Simulation summary

[WC] La2MnSiO6 (space group P4/mmm) (remark: another spin order may be lower): total spin moment = 3.44 μB/formula unit
[r2SCAN+rVV10] Na3LiPa2Te6 (space group #12): total magnetic moment = 0.00 μB per formula unit
[DFT (r2SCAN)] LuNbO3 (space group #71): total magnetic moment = 0.00 μB per formula unit
[DFT (r2SCAN)] SrNiPt (space group #187): net moment per formula unit = 0.00 μB
[DFT (r2SCAN)] Li3Ca2 (space group #166): net moment = 0.00 μB/formula unit
[r2SCAN+U] Na2CdUCl8 (space group #10): net moment = 2.00 μB/formula unit
[DFT (r2SCAN)] ScZrAu2 (space group #6): total spin moment = 0.00 μB per formula unit
[r2SCAN+rVV10] Li2PdSb (space group #216): magnetic moment = 0.00 μB/formula unit